Computed values

Q: What does DFT-r2SCAN give for CuPdSe$_3$ in P2$_1$/m, #11?
A: The average volume per atom is 20.7 Å³ per atom.

Task: estimate the DFT-HSE06 result for Tl$_2$SrV$_3$F$_{12}$ in C2/m, #12.
Answer: calculated spin-resolved band gap (one channel) 3.66 eV

Q: What does vdW-DF2 give for SrAl$_2$S$_4$ in I422, #97?
A: The minimum optical phonon frequency ω$_{min}$ at the Γ point (imaginary modes negative) is 59.18 cm^-1.

Q: What does r2SCAN + SOC give for Ag$_2$CdSiTe$_2$Se$_2$ in Fmm2, #42 (remark: The undoped crystal's own electrons and holes change the coefficient by 10 μV/K or more up to 10¹⁸ per cm³ at 600 K and up to 10¹⁹ at 900 K, and the second set's often at heavier doping and lower temperature too. Those values, of which some even have their sign reversed, hang on the gap, and on giving electrons and holes the same relaxation time. r2SCAN usually makes a gap too narrow. HSE06 gives these bands a gap of 0.91 eV)?
A: The undoped a-axis Seebeck coefficient at 300 K is -205 uV/K, the undoped a-axis Seebeck coefficient at 600 K is -51 uV/K, the undoped a-axis Seebeck coefficient at 900 K is -13 uV/K, the intrinsic S$_{bb}$(300 K) is -639 uV/K, the intrinsic S$_{bb}$(600 K) is -355 uV/K and the intrinsic S$_{bb}$(900 K) is -264 uV/K.

Task: estimate the DFT-r2SCAN result for SrScIr2Ga2 in P-3m1.
Answer: bulk modulus B$_0$ 87 GPa

Task: estimate the DFT-r2SCAN result for SrAuSnF$_7$ in Pmmm, #47.
Answer: ρ 4.41 g/cm^3, energy above the convex hull of competing phases 116 meV atom⁻¹ and cohesive energy 4.17 eV atom⁻¹

Q: What does DFT-r2SCAN give for Sc$_3$InN$_2$ in P6$_3$/mmc, #194?
A: The orientation-averaged linear expansion coefficient α(300 K) is 8.4 ppm/K, the linear thermal expansivity α averaged over the range 300–1000 K is 9.5 ppm/K, the fully quasi-harmonic thermal expansion coefficient at 300 K is 8.7 ppm/K, the Gruneisen constant at 300 K is 1.40, the isochoric temperature derivative of pressure at 300 K is 3.2 MPa/K and the ΔV$_{ZP}$/V$_{static}$ is 0.62 % of volume.

Task: estimate the DFT-r2SCAN result for Ti$_2$RhPtGe$_2$ in P$\bar{6}$m2, #187.
Answer: bulk modulus B$_0$ 185 GPa

Task: estimate the DFT-r2SCAN result for Y3Ir7B2 in R-3m.
Answer: Y 4d PDOS per atom integrated over occupied states 2.1, centre of gravity of the occupied Y 4d states with respect to the Fermi energy -2.78 eV, Ir 5d PDOS per atom integrated over occupied states 7.9, centre of gravity of the occupied Ir 5d states with respect to the Fermi energy -3.13 eV, B 2p PDOS per atom integrated over occupied states 2.5 and centre of gravity of the occupied B 2p states with respect to the Fermi energy -4.96 eV

Task: estimate the r2SCAN shifted to the HSE06 gap result for SrPd(PO$_4$)$_2$ in C2/c, #15.
Answer: index of refraction at 589 nm along a principal axis tilted 29° from a 2.02, refractive index at 55° from [001] at a wavelength of 589 nm 2.18 and refractive index at 589 nm for light polarized along b 2.19

Task: estimate the DFT-r2SCAN result for SrCu$_{12}$ in I4/mmm, #139.
Answer: ρλ product along the least favorable axis 16.1 ×10⁻¹⁶ Ω m²

Q: What does DFT-r2SCAN give for CuAuIn$_2$S$_4$ in Fmm2, #42?
A: The mean on-site force constant Φ$_{ii}$ of Cu is 60 N/m, the mean on-site force constant Φ$_{ii}$ of Au is 102 N/m, the mean on-site force constant Φ$_{ii}$ of In is 139 N/m and the mean on-site force constant Φ$_{ii}$ of S is 139 N/m.